DFT results

When InN (P-6m2) is calculated with GFN1-xTB (tight binding), the unit cell volume is 30.48 Å³ and the number of formula units Z is 1. We ran rSCAN on beta-SiC and found that its unit cell volume (8 atoms) is 82.24 Å³. When Ca4Ag3Zn (Pmm2) is calculated with r2SCAN, the unit cell volume is 213.2 Å³ and the number of formula units Z is 1. We ran r2SCAN on Ca2 O7 Si2 Zn1 (P-421m, #113) and found that its unit cell volume is 304.6 Å³, its number of formula units Z is 2 and its volume per atom is 12.69 Å³. When Al1 As10 Ga1 In8 (Cm, #8) is calculated with PBEsol, the unit cell volume is 1083 Å³ and the number of atoms in the cell is 40. We ran r²SCAN+U on F6 Mo1 Tl3 (R-3, #148) and found that its unit cell volume (hexagonal axes, 30 atoms) is 576.0 Å³ and its volume per atom is 19.20 Å³. We ran r²SCAN+SOC on Cu1 La1 Sb2 (P4/nmm, #129) and found that its unit cell volume (8 atoms) is 201.1 Å³ and its volume per atom is 25.13 Å³. When Ba3 O8 (Cmmm, #65) is calculated with r²SCAN+rVV10, the unit cell volume (22 atoms) is 364.3 Å³. We ran r2SCAN on Co4 F13 K3 (I4/mmm, #139) and found that its unit cell volume is 506.0 Å³ and its number of atoms in the cell is 40. We ran r²SCAN+D3(BJ) on C3 Nb4 (I4/mmm, #139) and found that its unit cell volume is 175.1 Å³, its number of atoms in the cell is 14 and its volume per atom is 12.51 Å³. When Pt1 Ru1 Ta2 (I4/mmm, #139) is calculated with PET-OMAD-S (machine-learned potential), the unit cell volume is 125.4 Å³ and the number of atoms in the cell is 8. We ran HSE06+D3 on Na2 S1 (P63/mmc, #194) and found that its unit cell volume (6 atoms) is 130.1 Å³ and its volume per atom is 21.69 Å³. We ran AM05 on cubic LaAlO3 and found that its unit cell volume (5 atoms) is 54.12 Å³. When F2 Hg1 (Fm-3m, #225) is calculated with vdW-DF2, the unit cell volume (Z = 4) is 188.8 Å³. We ran HISS+SOC on Au4CuGaAs (P4/mmm) (remark: doubtful: it relaxed to a cell whose proportions differ from the given one's by over 8%) and found that its unit cell volume (7 atoms) is 121.6 Å³. We ran r²SCAN+rVV10 on K1 P3 Zn4 (R-3m, #166) and found that its unit cell volume (hexagonal axes) is 470.8 Å³, its number of formula units Z is 3 and its volume per atom is 19.62 Å³.